Simulation summary

Compound	Space group	Theory	Compression modulus [GPa]
Y5Rh4Ga	P4/mmm	r²SCAN	103
BaNpP₂O₈	C2/c	r²SCAN	78
AgMgSc₄	P4/mmm	r²SCAN	60
Ga₆P₃Sb₂As	Cm	GGA-PBEsol	68